Simulation summary

orthorhombic Cl1 H1 Mn1 O1 (Cmc21, orthorhombic) / DFT-LDA / calculated largest Eg near the Fermi energy: 2.227 eV / calculated gap between the highest occupied and lowest unoccupied levels: 2.227 eV